Task: estimate the r2SCAN shifted to the HSE06 gap result for cubic O6PaSbTl2 in Fm-3m.
Answer: threshold energy for direct absorption of 10 per micrometer 3.70 eV, optical absorption coefficient for vertical transitions at a wavelength of 589 nm 0.00 per μm and theoretical maximum power conversion efficiency of a 0.5 μm thick solar cell from direct absorption 1.9 %

Task: estimate the r2SCAN+rVV10 result for the BeTe (111)B/InSe (0001) [P6_3/mmc] interface.
Answer: work of interfacial separation 0.431 J/m2, minimum interfacial distance 2.28 Å and dipole-induced potential shift at the interface 1.04 eV

Task: estimate the r²SCAN result for Sr5Pt2In in I4/mcm (remark: metallic, and in good metals electrons carry most of the heat).
Answer: Pugh's ductility index (B/G) 1.93, longitudinal speed of sound 3.10 km/s, transverse sound velocity 1.71 km/s, mean acoustic wave velocity 1.91 km/s, Debye temperature TD 177 K and minimum phonon thermal conductivity 0.35 W m-1 K-1

Task: estimate the r²SCAN result for monoclinic intermetallic Cu2Au5Zn5 in C2/m.
Answer: ωp 7.46 eV, vF,rms 11.4 ×10⁵ m/s, λ × ρ0 10.4 ×10⁻¹⁶ Ω m², lowest free-carrier plasma energy 7.06 eV, ωp,max 7.67 eV and ρλ along the most favorable axis 9.70 ×10⁻¹⁶ Ω m²

Q: What does AMSET (on r2SCAN's bands) give for triclinic P4RuSi4 in P1?
A: The electron drift mobility in the PV cell is 401.4 cm²/(V s) and the μp in the cell is 93.5 cm²/(V s).

Q: What does B3LYP give for monoclinic KAlTi7O16 (potassium aluminum titanium oxide) in Pm?
A: The ε_inf is 3.37, the wavenumber of the lowest optical phonon at the Γ point is 61 1/cm and the max. Gamma-point phonon frequency (incl. LO/TO splitting) is 880 1/cm.

Task: estimate the r2SCAN+rVV10 result for hexagonal GaTe in P63/mmc (at 600 K).
Answer: median velocity of phonons carrying heat along the worst-conducting direction 0.80 km/s and median relaxation time of heat-carrying phonons along the lowest-κ direction 45 ps

Q: What does r²SCAN give for Ti2CrNiIr2Al2 in P-4m2?
A: The modulus of the Ti atomic spin moment with SO coupling is 0.28 μ_B, the modulus of the Cr atomic spin moment with SO coupling is 2.17 μ_B, the modulus of the Ni atomic spin moment with SO coupling is 0.61 μ_B and the net spin moment with SOC is 0.94 μB per formula unit.

Task: estimate the r²SCAN result for tetragonal ClCsF3Sb in I-42m.
Answer: non-SOC r2SCAN band gap 4.10 eV

Task: estimate the r2SCAN+rVV10 result for non-crystalline In33.9Si3.2Mg2.8O60.1 (remark: a learned potential made the glass).
Answer: density 6.301 g/cm³, modulus of elasticity in tension 108.970 GPa, mean cationic coordination number ⟨CN⟩ 5.396, mean nearest-neighbour bond distance 2.118 Å and energy of formation -1.952 eV atom⁻¹

Q: What does r2SCAN+U give for monoclinic CoGeNa2O4 in Pc (remark: without LO-TO splitting)?
A: The highest-frequency Γ mode without LO–TO splitting is 771 1/cm.

Task: estimate the r²SCAN result for monoclinic intermetallic Sr2Ca3Rh2 in C2/m.
Answer: C_abs/V of a small sphere in water (400–700 nm) 24 μm²/μm³ and C_abs/V of a small sphere in water (700–1350 nm) 7.6 μm²/μm³